Simulation summary

Pu(BH4)2 in R-3m by DFT-r2SCAN => states at the Fermi level 0.019 per eV per atom
La3CoIn in P1, no. 1 by DFT-r2SCAN => states at the Fermi level 0.81 per eV per atom
Ag5Au12Al2 in Immm, no. 71 by DFT-r2SCAN => states at the Fermi level 0.27 per eV per atom
Sc5PdPt2 in Pbam, no. 55 by DFT-r2SCAN => states at the Fermi level 0.66 per eV per atom
SrMg2Cu2 in C2/m, no. 12 by DFT-r2SCAN => states at the Fermi level 0.47 per eV per atom
Hf3C2P in P6_3/mmc, no. 194 by DFT-r2SCAN => states at the Fermi level 0.22 per eV per atom
Tl3PaSb3S8 in R-3m, no. 166 by r²SCAN+rVV10 => states at the Fermi level 0.074 per eV per atom
Ba3Au4Al4 in Cmcm, no. 63 by DFT-r2SCAN => states at the Fermi level 0.43 per eV per atom
AgAu6Ga2 in Amm2 by DFT-r2SCAN => states at the Fermi level 0.28 per eV per atom
Sr3BiTe4 in I4/mmm, no. 139 by r²SCAN+rVV10 => states at the Fermi level 0.10 per eV per atom
BaPt2Al2 in P2_1/c, no. 14 by DFT-r2SCAN => states at the Fermi level 0.42 per eV per atom
WNi12In3 in P4/mmm by DFT-r2SCAN => states at the Fermi level 0.41 per eV per atom